Calculated properties

With r2SCAN, we obtain for pyrite-type RhTe<sub>2</sub> a mean Rh Bader volume of 17.9 Å³ and a mean Te Bader volume of 25.3 Å³.

With HSE06, we obtain for Ag substituting for Ni in Ni2AuSn4 (space group R-3m) (1 in 8) a substitutional energy of 1.32 eV.

Calculations on Na<sub>3</sub>LiP<sub>2</sub>O<sub>7</sub> (space group C222<sub>1</sub>, #20) with r2SCAN shifted to the HSE06 gap yield a static index of refraction (electronic only) of 1.53, a high-frequency dielectric constant of 2.34, a refractive index at 589 nm of 1.54, a static electronic birefringence of 0.009, a 589 nm birefringence of 0.009 and an Abbe number (ν<sub>d</sub>) of 81.

With HSE06, we obtain for YAgSe2 (space group P-3m1) an elastic stiffness c13 of 33.86 GPa, an elastic stiffness c33 of 95.55 GPa, an elastic stiffness c44 of 6.73 GPa, a polycrystalline Poisson's ratio ν (Hill average) of 0.376, a polycrystalline longitudinal sound velocity of 3.583 km/s and a transverse elastic wave velocity in the polycrystal of 1.600 km/s.

With r2SCAN, we obtain for the lithium beryllium boride Li<sub>5</sub>Be<sub>2</sub>B<sub>2</sub> (space group P-3m1, #164) a total magnetic moment per atom of 0.00 μB per atom.

With r2SCAN with HSE06 band edges, we obtain for a vanadium dopant on a Sc site in Sc(TeO<sub>3</sub>)F (space group Pnna, #52) (4d position, fractional coordinates 0.07, 0.25, 0.25) a (2+/+) thermodynamic transition level below the conduction band edge of 4.32 eV, a (+/0) thermodynamic transition level above the valence band edge of 1.73 eV, a (+/0) thermodynamic transition level below the conduction band edge of 2.86 eV, a (0/-) thermodynamic transition level above the valence band edge of 3.31 eV and a (0/-) thermodynamic transition level below the conduction band edge of 1.28 eV.

With HSE06, we obtain for the La-Pd-Cu-Zn compound LaPdCuZn (space group R3m, #160) (-2.4% (11-20) biaxial strain) a frequency of the lowest Γ-point optical mode (negative values denote imaginary frequencies) of 81.59 1/cm.

With r2SCAN, we obtain for half-Heusler TiRhBi a Pugh's ratio B/G of 3.00, a longitudinal elastic wave velocity (v<sub>l</sub>) of 4.48 km/s, a speed of sound (transverse waves) of 2.15 km/s, a mean sound speed of 2.42 km/s, a Debye temperature θ<sub>D</sub> of 265 K and a κ<sub>min</sub> of 0.66 W/mK.